Calculated properties

| compound | space group | system | method | result |
|---|---|---|---|---|
| Ba$_2$Cd(110) slab | I4/mmm, No. 139 | slab thickness = 8.9 Å | PBEsol+SOC | WF 2.59 eV |
| AlSc$_2$Si$_2$ | C2/m, No. 12 | - | r2SCAN meta-GGA | ΔH$_f$ -0.67 eV/atom |
| MgO$_6$SbSr$_2$ | R$\bar{3}$, No. 148 | 121Sb Mössbauer spectrum | r2SCAN meta-GGA | Sb Mössbauer isomer shift with respect to InSb 8.83 mm/s; Sb quadrupole coupling constant -0.17 mm/s; electric field gradient V$_{zz}$ at Sb 0.39 ×10²¹ V/m²; EFG asymmetry parameter η at the Sb site 0.00 |
| Ca$_2$Ge$_2$O$_{10}$TiZr | P$\bar{1}$, No. 2 | - | r2SCAN meta-GGA | pressure coefficient of the band gap dE_g/dP 26.1 meV/GPa; theoretical slope of E$_g$ versus the natural logarithm of volume -2.93 eV; theoretical change in the smallest direct energy gap per unit volumetric strain -3.05 eV; bulk modulus under hydrostatic loading 112 GPa |
| Na$_2$Ni(CN)$_4$·3H$_2$O | P$\bar{1}$, No. 2 | - | r²SCAN+rVV10 | ratio of bulk to shear moduli (K/G) 3.08; longitudinal sound velocity v$_L$ 4.34 km s⁻¹; S-wave velocity V$_S$ 2.06 km s⁻¹; average sound velocity 2.32 km s⁻¹; Θ$_D$ 306 K; κ$_{ph}$,min 0.92 W/m-K |
| AgCd$_2$GaSe$_4$ | I$\bar{4}$2m, No. 121 | negative charge carriers (e⁻) | r²SCAN+SOC | maximum power factor per unit relaxation time (PF/τ) at 300 K 1.2 ×10¹⁰ W/(m K² s); maximum power factor per unit relaxation time (PF/τ) at 600 K 3.4 ×10¹⁰ W/(m K² s); maximum power factor per unit relaxation time (PF/τ) at 900 K 6.1 ×10¹⁰ W/(m K² s) |
| AgCu$_2$Sb$_2$Sr | P$\bar{3}$m1, No. 164 | - | r2SCAN meta-GGA | Cu 3d PDOS per atom integrated over occupied states 9.8; band center ε_3d − E$_F$ of occupied Cu states -2.95 eV; Ag 4d PDOS per atom integrated over occupied states 9.9; band center ε_4d − E$_F$ of occupied Ag states -4.89 eV; Sb 5s PDOS per atom integrated over occupied states 1.7; band center ε_5s − E$_F$ of occupied Sb states -9.52 eV |
| LuTaO$_4$ (lutetium orthotantalate) | P2$_1$/c, No. 14 | - | r2SCAN meta-GGA | electric field gradient V$_{zz}$ at Lu 13.1 ×10²¹ V/m²; EFG asymmetry parameter η at the Lu site 0.86; Lu NQCC (absolute value) 1102 MHz; highest nuclear quadrupole resonance frequency of lutetium 217 MHz; electric field gradient V$_{zz}$ at Ta 11.1 ×10²¹ V/m²; EFG asymmetry parameter η at the Ta site 0.94 |